Computed values

CsLuCr2O8 [P-3m1] by r2SCAN meta-GGA → energy separation ΔE to the next valence band 0.03 eV
BaF2(111) [Fm-3m] deposited on CoSi2(111) [Fm-3m] by r2SCAN+rVV10 (remark: this method missed its lab check) → film k-value (static, out-of-plane) 7.40
B11 TiAu [P4/nmm], (100) surface, 6.6 Å film by DFT (PBEsol) → surface energy γ 2.10 J m-2
ScCu3Se3 [R-3], gap: HSE06, wavelength: 589, thickness: 500 by r2SCAN with independent particles and HSE06's gap, where absorption reaches 1 per μm (remark: by direct transitions alone, 0.21 eV above the indirect gap) → E(α = 1 μm⁻¹) 1.99 eV
SnGe [F-43m] by r2SCAN+rVV10 → atomic volume 28.4 Å3/atom
V3Si/Si(111), with Te segregation by r2SCAN meta-GGA → interfacial energy σ 0.98 J m-2
C2N2O3 [Pnma] by GW (G0W0 from r2SCAN) → calculated electronic band gap 6.40 eV
C26H22MnN12 [P-1] by r2SCAN+rVV10 → stiffness coefficient c45 0.1 GPa, stiffness coefficient c46 -1.0 GPa, stiffness coefficient c56 -3.0 GPa